We ran Boltzmann equation in r²SCAN+rVV10 on BeHfSe2 in P63mc (temperature: 300) and found that its mean lattice thermal conductivity in r2SCAN with dispersion forces at 300 K is 22.7 W/(m K), its lattice thermal conductivity in its worst direction at 300 K by the Boltzmann equation in r2SCAN is 15.49 W/(m K), its ratio of the best direction's lattice thermal conductivity to the worst's at 300 K by the Boltzmann equation in r2SCAN is 1.70, its mean width of the phonons, as a share of their frequency, at 300 K by the Boltzmann equation in r2SCAN is 0.44 % and its share of the lattice thermal conductivity that is tunnelling between modes at 300 K by the Boltzmann equation in r2SCAN is 0.18 %.